Simulation summary

Zr3TiAl8 [R3m] was studied in r2SCAN, where its free-carrier plasma frequency equals 1.64 eV, its Fermi-surface rms average of v_F equals 3.20 ×10⁵ m/s, its ρλ equals 65.8 ×10⁻¹⁶ Ω m², its ħω_p,min equals 1.64 eV, its max. plasma freq. equals 1.65 eV and its electrical resistivity times electron mean free path (ρ·λ) for transport along the best axis equals 65.8 ×10⁻¹⁶ Ω m².
C14 TiCr2 was studied in r2SCAN, where its free-carrier plasma frequency equals 3.64 eV, its Fermi-surface rms average of v_F equals 3.55 ×10⁵ m/s, its ρλ equals 13.7 ×10⁻¹⁶ Ω m², its ħω_p,min equals 3.42 eV, its max. plasma freq. equals 3.75 eV and its electrical resistivity times electron mean free path (ρ·λ) for transport along the best axis equals 13.6 ×10⁻¹⁶ Ω m².
Within r2SCAN+rVV10, Ba6Pt2IBr3 [C2/m] is found to have a free-carrier plasma frequency of 1.81 eV, a Fermi-surface rms average of v_F of 3.52 ×10⁵ m/s, a ρλ of 55.7 ×10⁻¹⁶ Ω m², a ħω_p,min of 0.59 eV, a max. plasma freq. of 2.71 eV and an electrical resistivity times electron mean free path (ρ·λ) for transport along the best axis of 24.2 ×10⁻¹⁶ Ω m².
Hf10RuSb5 [I422] was studied in r2SCAN, where its free-carrier plasma frequency equals 2.19 eV, its Fermi-surface rms average of v_F equals 2.90 ×10⁵ m/s, its ρλ equals 32.5 ×10⁻¹⁶ Ω m², its ħω_p,min equals 1.52 eV, its max. plasma freq. equals 3.12 eV and its electrical resistivity times electron mean free path (ρ·λ) for transport along the best axis equals 17.0 ×10⁻¹⁶ Ω m².